DFT results

Task: estimate the DFT (r2SCAN) result for NiAu5 (Cmmm).
Answer: formation energy 0.1 eV per atom

Q: What does r2SCAN+rVV10 give for C17H8F3N5 (P-1)?
A: The formation energy is -0.1 eV per atom.

Q: What does r2SCAN+SOC give for In3Al3P5Bi (Cm) (remark: doubtful: it includes the strain energy of another functional's geometry)?
A: The formation energy is -0.4 eV per atom.

Q: What does DFT (r2SCAN) give for TiPd4In3 (I4/mmm)?
A: The formation energy is -0.6 eV per atom.

Q: What does rev-vdW-DF2 give for MgPb3SnTe5 (R3m) (remark: doubtful: it includes the strain energy of another functional's geometry)?
A: The formation energy is -0.5 eV per atom.

Task: estimate the DFT (r2SCAN) result for HfNbCAs (P6₃mc).
Answer: formation energy -1.0 eV per atom

Task: estimate the DFT (r2SCAN) result for CuGaGeS₄ (I-4).
Answer: formation energy -0.6 eV per atom

Task: estimate the r2SCAN+rVV10 result for Li₂PbPuBr₈ (P-1).
Answer: formation energy -1.5 eV per atom

Q: What does DFT (r2SCAN) give for AgCdCr4Se8 (F-43m)?
A: The formation energy is -0.7 eV per atom.

Q: What does DFT (PBEsol) give for NaBaCoH6 (F-43m)?
A: The formation energy is -0.4 eV per atom.

Task: estimate the DFT (r2SCAN) result for Y₃Ru₂Ga₄ (C2/m).
Answer: formation energy -0.7 eV per atom

Q: What does DFT (PBEsol) give for LiLaS₂ (R-3m)?
A: The formation energy is -1.9 eV per atom.

Task: estimate the r2SCAN+rVV10 result for AgCuSnTe₃ (Cc).
Answer: formation energy -0.1 eV per atom

Task: estimate the DFT (LDA) result for SnGe₁₂Si (R3m) (remark: doubtful: it includes the strain energy of another functional's geometry).
Answer: formation energy 0.0 eV per atom

Q: What does DFT (r2SCAN) give for thorium germanate (I4₁/a)?
A: The formation energy is -3.0 eV per atom.

Task: estimate the r2SCAN+rVV10 result for Ca₆Zn₂₃ (Fm-3m).
Answer: formation energy -0.2 eV per atom